Computed values

Crystal & Space group & System & Theory & Phonon frequency at which cumulative κ$_{lat}$ reaches 50% of the total [cm-1] & Phonon frequency at which cumulative κ$_{lat}$ reaches 90% of the total [cm-1] \\
\hline
NaErSe$_2$ & R-3m, #166 & at 300 K & DFT (r2SCAN) & 64 & 139 \\
LaCuSe$_2$ & P2$_1$/c, #14 & at 300 K & DFT (r2SCAN) & 35 & 93 \\
KMnPO3F3 & P21/c & at 300 K & r2SCAN+U & 53 & 333 \\
AlH$_3$ & Cmcm, #63 & at 600 K & DFT (r2SCAN) & 130 & 257 \\
SrCuSb & P63/mmc & at 300 K & r2SCAN+rVV10 & 59 & 113 \\
anti-bixbyite Zn$_3$N$_2$ & - & at 300 K & DFT (r2SCAN) & 48 & 139 \\
Sc$_2$Se$_2$S & Immm, #71 & at 600 K & DFT (r2SCAN) & 64 & 167 \\
FeAsP & Pmn2$_1$, #31 & at 600 K & DFT (r2SCAN) & 134 & 273 \\
GaSi3C3N & Pm & at 300 K & DFT (r2SCAN) & 99 & 322 \\
Ca$_2$TaWO$_6$ & P2$_1$/c, #14 & at 300 K & r2SCAN+U & 67 & 193 \\
BaMnP$_2$O$_7$ & P2$_1$/c, #14 & at 600 K & r2SCAN+U & 41 & 206 \\
gadolinite-(Y) (Y$_2$Be$_2$FeSi$_2$O$_{10}$) & - & at 300 K & r2SCAN+U & 74 & 236 \\